According to DFT (PBEsol), hexagonal HfWN2 [No. 187] has a unit cell volume of 42.54 Å³ and a number of atoms in the cell of 4.

At the hybrid DFT (HSE06) level, Ca3Ta2O8 [P-1] shows a unit cell volume (Z = 2) of 345.5 Å³.

At the r2SCAN+D3(BJ)-ATM level, monoclinic NaAgAu2Se2 [No. 12] shows a unit cell volume (Z = 2) of 307.2 Å³.

At the r2SCAN+D3(BJ) level, monoclinic USeO5 [No. 11] shows a unit cell volume of 210.8 Å³, a number of formula units Z of 2 and a volume per atom of 15.06 Å³.

According to PET-MAD-S 1.6 (machine-learned potential), tetragonal HfTiCN [No. 109] has a unit cell volume (Z = 4) of 176.4 Å³.

According to hybrid DFT (HSE06), tetragonal BaDy2S4 [No. 141] has a unit cell volume of 778.4 Å³ and a number of atoms in the cell of 28.

At the PET-OMat-S (machine-learned potential) level, tetragonal Au9InSn2 [No. 123] shows a unit cell volume of 234.5 Å³ and a number of atoms in the cell of 12.

At the revTPSS level, rutile ZnF2 [No. 136] shows a unit cell volume (Z = 2) of 71.04 Å³ and a volume per atom of 11.84 Å³.

According to DFT (PBE), trigonal TaWTi [No. 156] has a unit cell volume (Z = 1) of 52.67 Å³ and a volume per atom of 17.56 Å³.

At the r2SCAN+rVV10 level, trigonal Rb2GeAs2Se6 [No. 147] shows a unit cell volume of 315.4 Å³ and a number of atoms in the cell of 11.

According to SevenNet-0 (machine-learned potential), wolframite-type ZnWO4 has a unit cell volume of 138.7 Å³, a number of formula units Z of 2 and a volume per atom of 11.55 Å³.

At the DFT-LDA level, trigonal GeSc4Te7 [No. 164] shows a unit cell volume of 332.6 Å³ and a number of atoms in the cell of 12.

According to DFT (PBEsol), rhombohedral ordered Ge0.25Si0.75C [No. 160] has a unit cell volume (hexagonal axes, 24 atoms) of 261.8 Å³.

At the PET-OMat-S (machine-learned potential) level, cubic NaCaP [No. 216] shows a unit cell volume of 312.0 Å³ and a number of atoms in the cell of 12.

According to DFT (r2SCAN), CsInSe2 [C2/c] has a unit cell volume of 615.7 Å³, a number of atoms in the cell of 16 and a volume per atom of 38.48 Å³.

According to PET-OMat-S+D3(BJ) (machine-learned potential), trigonal NaGeP [No. 156] has a unit cell volume (3 atoms) of 63.28 Å³.

According to r2SCAN+U, monoclinic Zn2Ni9O13 [No. 12] has a unit cell volume (Z = 2) of 445.0 Å³.

At the PET-OMat-S (machine-learned potential) level, orthorhombic Cs2RbTaS2Se2 [No. 37] shows a unit cell volume (Z = 4) of 1260 Å³ and a volume per atom of 39.37 Å³.

According to PET-OMAD-S+D3(BJ) (machine-learned potential), orthorhombic ordered WS1.5Se0.5 [No. 25] has a unit cell volume (12 atoms) of 205.7 Å³.

According to SevenNet-l3i5 (machine-learned potential), rhombohedral Ag2Cl3 [No. 167] has a unit cell volume (hexagonal axes) of 719.4 Å³, a number of formula units Z of 6 and a volume per atom of 23.98 Å³.

According to PET-MAD-S 1.6 (machine-learned potential), tetragonal NaAgF2 [No. 123] has a unit cell volume (Z = 1) of 56.19 Å³.

At the DFT (r2SCAN) level, rhombohedral ordered Mg0.2Cd0.2Zn0.6S [No. 160] shows a unit cell volume (hexagonal axes, 30 atoms) of 638.8 Å³.

According to rev-vdW-DF2, orthorhombic SnGeO2 [No. 36] has a unit cell volume of 263.9 Å³, a number of formula units Z of 4 and a volume per atom of 16.49 Å³.

At the optPBE-vdW level, 1T-HfSe2 [P-3m1] shows a unit cell volume (3 atoms) of 78.88 Å³ and a volume per atom of 26.29 Å³.

At the DFT (r2SCAN) level, trigonal Nb3VP4 [No. 156] shows a unit cell volume (8 atoms) of 124.8 Å³ and a volume per atom of 15.60 Å³.

According to DFT (r2SCAN), monoclinic Mg2Cu2Ga3 [No. 12] has a unit cell volume (14 atoms) of 224.5 Å³.

According to DFT (r2SCAN), cubic SrCu4Au3O12 [No. 204] has a unit cell volume of 420.8 Å³, a number of atoms in the cell of 40 and a volume per atom of 10.52 Å³.

According to DFT (r2SCAN), cubic BaSr3Po4 [No. 221] has a unit cell volume of 336.4 Å³ and a number of formula units Z of 1.

At the DFT (PBEsol) level, L12 Pt3Ga [No. 221] shows a unit cell volume (Z = 1) of 58.83 Å³.

At the DFT (r2SCAN) level, tetragonal Ti2MoB2 [No. 127] shows a unit cell volume (10 atoms) of 114.5 Å³.

At the DFT (r2SCAN) level, orthorhombic LaMg4Al2 [No. 65] shows a unit cell volume of 332.5 Å³ and a number of formula units Z of 2.

According to DFT (r2SCAN), tetragonal Zr2Pd2Zn [No. 127] has a unit cell volume (10 atoms) of 184.1 Å³.